Nb1 Pt1 Ta1 Te6 [Cm] was studied in r2SCAN+rVV10, where its shortest bond length from Te to its first coordination sphere equals 2.616 angstrom and its largest Te–ligand distance in the first coordination shell equals 2.952 angstrom.